With harmonic phonons in HSE06 (as a correction to r2SCAN's), we obtain for K3NpO6H2 (No. 56) a vibrational contribution to the entropy at T = 298 K at the HSE06 level of 288 J/(mol K), a heat capacity at 298 K in the harmonic approximation (HSE06) of 224 J/(mol K), a phonon ω_min over cell-doubling q (HSE06, < 0 if imaginary) of 26 cm^-1, a HSE06 ratio of the top to the bottom of the first phonon gap (1 if gapless) of 1.16, a HSE06 highest zone-center phonon frequency without the non-analytical correction of 3748 cm^-1 and a HSE06 most negative phonon frequency (0 if no imaginary modes) of 0 cm^-1.